First-principles data

Within r²SCAN+rVV10, GdAtCl2 (space group C2/m) is found to have a heat of formation of -2.2 eV atom⁻¹.
Within r2SCAN, RuPtO4 (space group Cmmm) is found to have a TN of 174 K, a mean-field transition temperature TMF of 400 K, a ΘCW of -327 K, a total magnon bandwidth W_mag of 149 meV and a fastest spin-wave speed of 66 km/s.